DFT results

r2SCAN+rVV10 gives CuGe2As3 (Cc) a unit cell volume (24 atoms) of 520.8 Å³. r2SCAN meta-GGA predicts that CsGeSiH (P3m1, trigonal) has a unit cell volume of 94.84 Å³ and a number of formula units Z of 1. GGA-PBE gives RbAu2Br3 (Cmcm, orthorhombic) a volume of the unit cell (24 atoms) of 823.6 Å³. r2SCAN meta-GGA gives USTe (P4/nmm, tetragonal) a conventional cell volume (6 atoms) of 153.8 Å³. SevenNet-0 (machine-learned potential) gives RuPt3 (Imm2, orthorhombic) a unit cell volume of 122.5 Å³ and a number of formula units Z of 2. r2SCAN meta-GGA gives Sn3GeAs4 (Pm-3m, cubic) a volume of the conventional unit cell of 182.1 Å³, a number of formula units Z of 1 and a volume per atom of 22.76 Å³. r2SCAN meta-GGA predicts that Ti5AlSb2 (I4/mcm) has a conventional cell volume (Z = 4) of 569.6 Å³. PET-OMAD-S (machine-learned potential) gives omega-Ta (P6/mmm) a volume of the unit cell of 53.92 Å³, a number of atoms in the cell of 3 and a volume per atom of 17.97 Å³. r2SCAN+rVV10 gives Ba6RhBi2 (P-62m) a cell volume V (9 atoms) of 355.2 Å³. GGA-PBEsol predicts that In4PTe3 (Pm-3m, cubic) has a cell volume of 215.3 Å³ and a number of formula units Z of 1. DFT-LDA gives K2OsO2Br3Cl (Fmm2, orthorhombic) a unit cell volume of 832.9 Å³, a number of formula units Z of 4 and a volume per atom of 23.14 Å³. r2SCAN meta-GGA gives Sc2Ta2N (P4/nmm, tetragonal) a volume of the conventional unit cell (10 atoms) of 164.4 Å³. DFT-LDA predicts that Cs2TeCl2Br4 (I4/mmm, tetragonal) has a cell volume V of 565.2 Å³ and a number of formula units Z of 2. r2SCAN meta-GGA predicts that Y2Zr5O13 (P1, triclinic) has a volume of the unit cell (20 atoms) of 240.6 Å³ and a volume per atom of 12.03 Å³. r2SCAN+rVV10 predicts that Sr3Si2P4 (C2/c, monoclinic) has a unit cell volume of 893.9 Å³ and a number of atoms in the cell of 36. MS2 predicts that TaAgGa2 (P4/mmm) has a volume of the conventional unit cell of 63.19 Å³, a number of atoms in the cell of 4 and a volume per atom of 15.80 Å³.